Crystal & Symmetry & Case & Theory & Remark & Surface energy per unit area [J m-2] \\
\hline
cubic TiPdNiSn(1 1 0) slab & F-43m, No. 216 & film 8.8 angstroms in thickness & PET-OMat-S (machine-learned potential) & - & 1.18 \\
hexagonal Fe5Si3(0001) slab & P6_3/mcm, No. 193 & - & r²SCAN & - & 1.84 \\
monoclinic CaLa2ZrO6(0 1 0) slab & P2_1/c, No. 14 & film 9.0 angstroms in thickness & HSE & - & 1.02 \\
LiNbO3-type zinc tin trioxide(01-12) slab & - & - & r²SCAN & may be polar & 1.59 \\